First-principles data

triclinic C32H24N2O2 in P-1 by r2SCAN+rVV10 => E_hull 186 meV atom⁻¹, crystal binding energy relative to isolated atoms 5.35 eV/atom, calculated density 1.42 g/cm³
ScCrS3 in R-3 by r2SCAN => modulus of elasticity in shear 48.6 GPa, tensile modulus 124 GPa, Poisson's ratio ν 0.28, calculated density 3.36 g/cm³, bulk modulus −V(∂P/∂V) 93.7 GPa, universal anisotropy index A^U 0.27
tetragonal NpCl4 in I41/amd by PBEsol => magnetic moment per atom 0.60 μB per atom
AgSbTe3 in C2/m by HSE06+D3 => heat of formation -0.08 eV/atom
zinc-blende GaAs in F-43m, Mg_Ga–Be_Ga center by HSE06 => defect magnetic moment μ in the q = -2 state 0 μB
(111) cubic Sr2Rh surface in Fm-3m, slab thickness = 8.3 Å by PBEsol => specific surface energy 0.48 J m-2
orthorhombic BaAg2AsSe4 in I222 by r2SCAN+rVV10 => volume-normalized absorption cross section of a small nanosphere in water (400–700 nm) 12 μm²/μm³, volume-normalized absorption cross section of a small nanosphere in water (700–1350 nm) 2.5 μm²/μm³
tetragonal ZrZn2Ga in P4/mmm by r2SCAN (remark: metallic, and in good metals electrons carry most of the heat) => electronic thermal conductivity from the Wiedemann–Franz law at 300 K 57 W/m·K, K/μ 1.49, longitudinal acoustic velocity 5.36 km/s, transverse acoustic velocity 3.19 km/s, v_m 3.53 km/s, Debye temp. 414 K, minimum phonon thermal conductivity 1.0 W/m·K
monoclinic BiInTeS2 in P21/m, F_S, at (0.9, 0.25, 0.57), Wyckoff 2e, for the growth condition that minimizes the defect's E_f by r2SCAN+rVV10 with HSE06 band edges => charge-state +1 formation energy (E_F at the VB maximum) -0.89 eV, charge-state -1 formation energy (E_F at the VB maximum) 1.93 eV
BaCo4Sb2O12 in I4/m, at 600 K by r2SCAN+U => lattice thermal conductivity along the a axis 4.1 W/m·K, lattice thermal conductivity along the b axis 4.1 W/m·K, κ_L,c 8.4 W/m·K
hexagonal ZrCu2Pb in P63/mmc by PBEsol => reflectivity R(λ = 589 nm) 59.93 %, 589 nm refractive index 4.714, Im(ñ) at 589 nm 3.796, 193 nm refractive index 1.349, Im(ñ) at 193 nm 2.441
monoclinic AlPoI in P21/c by r2SCAN+rVV10 => mean Bader effective charge Q_B of Al 1.88 e, mean Bader effective charge Q_B of Po -1.14 e, mean Bader effective charge Q_B of I -0.74 e